At the DFT-PBEsol level, ordered Mg0.5Zn0.5S0.75Se0.25 (space group Pm, #6) ([010] axis strained by +1.6%, remaining dimensions unchanged) (remark: without LO-TO splitting) shows a highest phonon wavenumber at q = 0 (without LO–TO splitting) of 346 cm^-1.

According to DFT (r2SCAN), ordered Hf0.5Ti0.5SiS4 (space group I-4m2, #119) (uniaxial strain ∥ [100]: -1.5%) (remark: without LO-TO splitting) has a highest phonon wavenumber at q = 0 (without LO–TO splitting) of 608 cm^-1.

At the PET-OMat-S (machine-learned potential) level, TiCdGa2 (space group P4/mmm, #123) (remark: without LO-TO splitting) shows a highest phonon wavenumber at q = 0 (without LO–TO splitting) of 226 cm^-1.

According to DFT-PBEsol, AgRuAu2 (space group I-4m2, #119) (remark: without LO-TO splitting) has a highest phonon wavenumber at q = 0 (without LO–TO splitting) of 194 cm^-1.